| crystal | space group | theory | unit-cell volume (Z = 1) [Å³] | volume per atom [Å³] |
|---|---|---|---|---|
| monoclinic BHf20Si12 | P2/m, monoclinic | r2SCAN | 591.0 | 17.91 |